DFT results

* MgHgZn3Te5 [Cm], neutral Zn vacancy (site 2 of 3), 30-atom cell, from the pure elements: AM05 (remark: doubtful: it includes the strain energy of another functional's geometry) defect formation energy 2.35 eV
* NbPd6Cu [P4/mmm], neutral Pd-on-Cu antisite, 32-atom cell, from the pure elements: DFT-PBEsol defect formation energy 0.21 eV
* tetragonal In3AuPd4 [P4/mmm], neutral gold on the indium site (site 2 of 3), 32-atom supercell, referenced to the pure elements: rMS-RPBEl (remark: doubtful: it includes the strain energy of another functional's geometry) defect formation energy 0.75 eV
* ε-ZnO2H2, neutral vacancy on the zinc sublattice, Zn-rich: DFT-r2SCAN defect formation energy 5.75 eV
* orthorhombic CoPd2Cs2S4 [Fmmm], neutral vacancy on the cesium sublattice, 36-atom supercell, referenced to the pure elements: r²SCAN+rVV10 (remark: doubtful: it includes the strain energy of another functional's geometry) defect formation energy 2.80 eV
* rhombohedral SnSr3SeS3 [R3m], neutral vacancy on the selenium sublattice, Se-rich: DFT-r2SCAN defect formation energy 5.10 eV
* triclinic Os4Y5Ca7O24 [P1], neutral vacancy on the oxygen sublattice, O-rich: DFT-r2SCAN defect formation energy 5.04 eV
* hexagonal Ni12Pd2Ge7 [P-6], neutral vacancy on the germanium sublattice (site 1 of 3), 42-atom supercell, referenced to the pure elements: r²SCAN+rVV10 defect formation energy 2.73 eV
* S8O [Pca21], neutral O vacancy, O-rich: r²SCAN+rVV10 defect formation energy 1.44 eV
* tetragonal Cu9Pd2Pt [P4/mmm], neutral vacancy on the platinum sublattice, 48-atom supercell, referenced to the pure elements: DFT-PBEsol defect formation energy 1.98 eV
* Ca7Ge2NbN9 [P21/m], neutral Ca vacancy, site 2e at 0.09 0.25 0.2, Ca-rich: DFT-r2SCAN defect formation energy 6.06 eV
* NaYP2S6 [P-1], neutral S vacancy (site 1 of 6), 40-atom cell, from the pure elements: DFT-HSE06 (remark: doubtful: it includes the strain energy of another functional's geometry) defect formation energy 1.46 eV
* orthorhombic NbCa5N4F2 [Amm2], neutral vacancy on the calcium sublattice (4-fold site), 36-atom supercell, referenced to the pure elements: DFT-PBEsol defect formation energy 0.88 eV
* orthorhombic MoTa3AsP3 [Amm2], neutral arsenic interstitial, 24-atom supercell, referenced to the pure elements: DFT-PBEsol defect formation energy 6.64 eV
* monoclinic Ni9PdCo3Fe3 [Pm], neutral vacancy on the nickel sublattice (site 4 of 9), 32-atom supercell, referenced to the pure elements: DFT-r2SCAN defect formation energy 1.46 eV
* tetragonal AgY2Ge2 [P4/mbm], neutral germanium on the silver site, 30-atom supercell, referenced to the pure elements: DFT-PBEsol (remark: doubtful) defect formation energy -0.08 eV
* monoclinic Nb5LiO8 [P21/c], neutral vacancy on the oxygen sublattice, O-rich: DFT-r2SCAN defect formation energy 5.24 eV
* tetragonal BiZn2Y5 [I4/mcm], neutral zinc on the yttrium site (14-fold site), 32-atom supercell, referenced to the pure elements: DFT-PBEsol defect formation energy 0.30 eV
* monoclinic Zn3Rh4Nb2 [C2/m], neutral vacancy on the zinc sublattice, under Zn-rich conditions, 4i site with fractional coordinates 0.34, 0, 0.44: DFT-r2SCAN defect formation energy 1.83 eV
* rhombohedral Zn4CuAu2 [R-3m], neutral copper on the zinc site (13-fold site), 28-atom supercell, referenced to the pure elements: PET-MAD-S 1.6 (machine-learned potential) defect formation energy 0.43 eV
* tetragonal ZnPd4Y2Si3 [P-4m2], neutral vacancy on the palladium sublattice (site 1 of 3), 30-atom supercell, referenced to the pure elements: DFT-PBEsol defect formation energy 2.25 eV
* tetragonal IrY4Mg3 [P4/mmm], neutral yttrium on the iridium site, 32-atom supercell, referenced to the pure elements: DFT-PBEsol defect formation energy 2.52 eV
* NiRhCuZn [F-43m], neutral Zn vacancy, Zn-rich: DFT-r2SCAN defect formation energy 1.40 eV
* TaRuCoGa [F-43m], neutral Ga-on-Ru antisite, 32-atom cell, from the pure elements: DFT-r2SCAN defect formation energy 1.94 eV
* ZnV2O4 [I41/a], neutral V vacancy, V-rich: r²SCAN+U defect formation energy 3.97 eV
* monoclinic V2O3, neutral vacancy on the vanadium sublattice, V-rich: r²SCAN+U defect formation energy 4.01 eV
* tetragonal Ir2NdSi2 [I4/mmm], neutral vacancy on the silicon sublattice, Si-rich: DFT-r2SCAN defect formation energy 3.35 eV
* tetragonal Ga2Mg4N [I41/amd], neutral vacancy on the magnesium sublattice (9-fold site), 28-atom supercell, referenced to the pure elements: DFT-HSE06 (remark: doubtful: it includes the strain energy of another functional's geometry) defect formation energy 1.51 eV
* trigonal Al3AgNiPt [P3m1], neutral silver interstitial, 24-atom supercell, referenced to the pure elements: DFT-HSE06 (remark: doubtful: it includes the strain energy of another functional's geometry) defect formation energy 1.87 eV
* orthorhombic Ta3HfSi2 [Fmm2], neutral vacancy on the silicon sublattice, 36-atom supercell, referenced to the pure elements: PET-MAD-S 1.6 (machine-learned potential) defect formation energy 3.27 eV
* orthorhombic La5GeSi2 [Fmmm], neutral vacancy on the lanthanum sublattice (14-fold site), 32-atom supercell, referenced to the pure elements: BEEF-vdW (remark: doubtful: it includes the strain energy of another functional's geometry) defect formation energy 0.88 eV
* orthorhombic TaAlSr4O8 [Cmmm], neutral vacancy on the aluminum sublattice, Al-rich: DFT-r2SCAN defect formation energy 12.42 eV